crystal & space group & method & G0W0 electron density-of-states effective mass [mₑ] \\
\hline
lead polonide & Fm-3m & G₀W₀@r²SCAN, with spin-orbit coupling where it matters, at 300 K & 0.63 \\